Compound, Symmetry, System, Method, Result
MgK2Cl4, "I4/mmm, No. 139", "(101) surface, outermost layer a half-occupied layer of Cl, subsurface K", r²SCAN+rVV10, outer atoms move out from slab middle (Cl) 0.10 Å
GaPd2Dy, "Pnma, No. 62", "(001) surface, outermost layer DyGa, subsurface 2 Pd", r2SCAN meta-GGA, outer atoms move out from slab middle (Ga) 0.06 Å; outer atoms move out from slab middle (Dy) -0.29 Å
NiLa2BaO5, "Immm, No. 71", "(010) surface, outermost layer 2 O, subsurface BaLa2NiO", r²SCAN+U, outer atoms move out from slab middle (O) -0.62 Å
DyMoO4Cl, C2/m, "(001) surface, ending in O over Mo", r2SCAN meta-GGA, outer atoms move out from slab middle (O) -0.09 Å
In9Ba19N9, "C2/m, No. 12", "(11-1) surface, outermost layer Ba, subsurface BaIn, Ba and In", r²SCAN+rVV10, outer atoms move out from slab middle (Ba) 0.02 Å
TaNb4C4, I4/m, "(001) surface, ending in TaNb4C4 over TaNb4C4", r2SCAN meta-GGA, outer atoms move out from slab middle (C) 0.09 Å; outer atoms move out from slab middle (Nb) -0.14 Å; outer atoms move out from slab middle (Ta) -0.09 Å
Cu3Au-type SnPt3, -, "(110) surface, outermost layer a half-occupied layer of Pt, subsurface PtSn", r2SCAN meta-GGA, outer atoms move out from slab middle (Pt) -0.29 Å
Cu2CaO4, "I4_1/a, No. 88", "(110) surface, outermost layer a half-occupied layer of Ca, subsurface O", r2SCAN meta-GGA, outer atoms move out from slab middle (Ca) -0.23 Å
Nb2ZrC2, "Immm, No. 71", "(103) surface, outermost layer Nb, subsurface ZrC2", r2SCAN meta-GGA, outer atoms move out from slab middle (Nb) -0.21 Å
orthorhombic Sb2Se3, Pnma, "(001) surface, ending in Se over Sb", r²SCAN+rVV10, outer atoms move out from slab middle (Se) 0.05 Å
CuBS2, "P2_1, No. 4", "(10-1) surface, outermost layer Cu, subsurface S", r2SCAN meta-GGA, outer atoms move out from slab middle (Cu) -1.09 Å
Ga2NiDy, "Cmcm, No. 63", "(021) surface, outermost layer Dy, subsurface Ga", r2SCAN meta-GGA, outer atoms move out from slab middle (Dy) -0.11 Å